Simulation summary

We ran r²SCAN on Sc3Co2Cu in P4/mmm and found that its interband imaginary permittivity ε″ at 0.5 eV is 22, its interband imaginary permittivity ε″ at 0.75 eV is 12, its interband imaginary permittivity ε″ at 1 eV is 17, its interband imaginary permittivity ε″ at 1.25 eV is 18, its interband imaginary permittivity ε″ at 1.5 eV is 14 and its interband imaginary permittivity ε″ at 2 eV is 14.
We ran r²SCAN on Pa2NiSi3 in Pmm2, no. 25 and found that its interband imaginary permittivity ε″ at 0.5 eV is 77, its interband imaginary permittivity ε″ at 0.75 eV is 55, its interband imaginary permittivity ε″ at 1 eV is 32, its interband imaginary permittivity ε″ at 1.25 eV is 25, its interband imaginary permittivity ε″ at 1.5 eV is 22 and its interband imaginary permittivity ε″ at 2 eV is 21.
When CaLaMgIn in F-43m, no. 216 is calculated with r²SCAN, the interband imaginary permittivity ε″ at 0.5 eV is 25, the interband imaginary permittivity ε″ at 0.75 eV is 53, the interband imaginary permittivity ε″ at 1 eV is 21, the interband imaginary permittivity ε″ at 1.25 eV is 21, the interband imaginary permittivity ε″ at 1.5 eV is 21 and the interband imaginary permittivity ε″ at 2 eV is 27.
When MnAgZn in P4/nmm, no. 129 is calculated with r²SCAN, the interband imaginary permittivity ε″ at 3 eV is 10 and the interband imaginary permittivity ε″ at 5 eV is 6.9.